Al4P2AsSb (space group Amm2, No. 38) was studied in LDA, where its conventional cell volume equals 360.9 Å³ and its number of atoms in the cell equals 16.
Al2PBi (space group R-3m) was studied in PBEsol, where its conventional cell volume (hexagonal axes, Z = 3) equals 245.5 Å³ and its volume per atom equals 20.46 Å³.
Zr4HgC2Bi (space group P-6m2, No. 187) was studied in LAK, where its volume of the conventional unit cell (8 atoms) equals 153.7 Å³ and its volume per atom equals 19.21 Å³.
Within PBEsol, ZnTi6Te2 (space group P-62m, No. 189) is found to have a unit-cell volume of 156.7 Å³ and a number of atoms in the cell of 9.
Within PET-OMat-S (machine-learned potential), SnGe9 (space group Imm2) is found to have a unit cell volume of 502.9 Å³ and a number of atoms in the cell of 20.
Within HSE06, CdIn2S4 (space group Fd-3m) is found to have a volume of the conventional unit cell of 1297 Å³, a number of formula units Z of 8 and a volume per atom of 23.16 Å³.
Within HISS, TaTi2C3 (space group Immm, No. 71) is found to have a volume of the conventional unit cell of 122.9 Å³ and a number of atoms in the cell of 12.
Within HSE06+D3(BJ), C22H24Se4 (space group P-1, No. 2) is found to have a unit cell volume of 1035 Å³ and a number of formula units Z of 2.
CuScP2 (space group P4/nmm, No. 129) was studied in r2SCAN, where its volume of the unit cell equals 120.0 Å³ and its number of atoms in the cell equals 8.
Within SevenNet-0 (machine-learned potential), PbNaAs (space group P4/nmm, No. 129) (remark: doubtful: it relaxed to a cell whose proportions differ from the given one's by over 8%) is found to have a volume of the unit cell of 172.2 Å³ and a number of formula units Z of 2.
B4BiAsSb2 (space group Amm2, No. 38) was studied in HSE06, where its unit cell volume equals 277.5 Å³, its number of formula units Z equals 2 and its volume per atom equals 17.34 Å³.
Within HSE06, Zn3STeSe (space group Cc, No. 9) is found to have a unit cell volume (24 atoms) of 570.7 Å³.
LaPt5 (space group P6/mmm) was studied in LAK, where its unit cell volume (Z = 1) equals 117.1 Å³ and its volume per atom equals 19.51 Å³.
In2Al2PAs3 (space group R3m) was studied in PBEsol, where its volume of the conventional unit cell (hexagonal axes) equals 593.9 Å³ and its number of atoms in the cell equals 24.
La2Rh4CuNiB2 (space group I4/mmm) was studied in PBEsol, where its volume of the conventional unit cell (20 atoms) equals 295.1 Å³ and its volume per atom equals 14.76 Å³.
Ga2PdCa5 (space group I4/mcm, No. 140) was studied in r2SCAN, where its cell volume equals 896.0 Å³ and its number of atoms in the cell equals 32.